Cs4CmO5 [No. 79] was studied in r2SCAN, where its E_f equals -1.7 eV per atom.